First-principles data

According to DD-RSH-CAM, TaLaO₄ [C2/c] has a calculated Eg of 7.01 eV. According to PBE0, cubic Cr₂NiO₄ has a calculated Eg of 4.38 eV. In experiments on it, the optical gap is 1.8 eV (spinel, ceramic, 298 K, direct-transition plot, UV-Vis absorption). At the HSE06 hybrid DFT level, HfWO4 [Cmmm] shows a calculated Eg of 0.95 eV. At the HSE06+D3(BJ) level, AgNCO [P2₁/m] shows a calculated Eg of 4.46 eV. According to HSE06 hybrid DFT, Hg₄SiSe₆ [Cc] has a calculated Eg of 0.73 eV. At the optB88-vdW level, Hf₂Se₃Te [P3m1] (uniaxially strained by -1.5% along [1-100]) shows a calculated Eg of 0.00 eV. According to HSE06 hybrid DFT, Cu₄SiGeTe₆ [Cm] (under biaxial strain of -2.4% in the (100) plane, other dimensions fixed) has a calculated Eg of 0.00 eV. According to HSE06 hybrid DFT, PdRb₂F₂IBr [Pm] has a calculated Eg of 1.90 eV. At the HSE06 hybrid DFT level, Al₄CO₄ [Cmc2₁] shows a calculated Eg of 5.22 eV. According to HSE06 hybrid DFT, BaTe2 [C2/c] has a calculated Eg of 0.98 eV. According to r²SCAN+rVV10, Cs₄P₂S₉ [C2/c] has a calculated Eg of 2.72 eV. At the HSE06 hybrid DFT level, Ga₂InNaBr₈ [P-3] shows a calculated Eg of 4.83 eV.